Simulation summary

1. Te (Pm-3m): WC conventional cell volume (1 atom) 31.23 Å³
2. Li4MnO4 (P-1): r2SCAN+U volume of the unit cell 162.5 Å³, number of atoms in the cell 18, volume per atom 9.030 Å³
3. Mg4 Mn3 Ni6 Sb7 (R3): DFT-r2SCAN conventional cell volume (hexagonal axes) 1117 Å³, number of atoms in the cell 60
4. CsCl-type RhIn (Pm-3m): r2SCAN+rVV10 volume of the conventional unit cell 32.79 Å³, number of atoms in the cell 2
5. CsCl-type VMn: DFT-PBEsol volume of the unit cell 22.83 Å³, number of atoms in the cell 2, volume per atom 11.42 Å³
6. Ge1 S4 (P-4): r2SCAN+rVV10 unit cell volume (Z = 1) 114.8 Å³
7. Al5 As9 Be2 Si2 (C2): DFT-HSE06 unit-cell volume 3044 Å³, number of atoms in the cell 144, volume per atom 21.14 Å³
8. Cl2 Hg1 O2 Sn1 Sr1 (Cm): mBEEF cell volume V (14 atoms) 316.4 Å³, volume per atom 22.60 Å³